Computed values

r²SCAN+U gives Mo2MgO4 (Fd-3m, cubic) (remark: without LO-TO splitting) a highest-frequency Γ mode without LO–TO splitting of 617 1/cm.